First-principles data

1. Zn4CoLa2 (space group P4/nmm, no. 129): DFT (r2SCAN) average volume per atom 19.5 Å3/atom
2. La2C3O9 (space group R-3c, no. 167): hybrid DFT (HSE06) theoretical minimum direct band gap 6.49 eV, theoretical density 3.79 g/cm³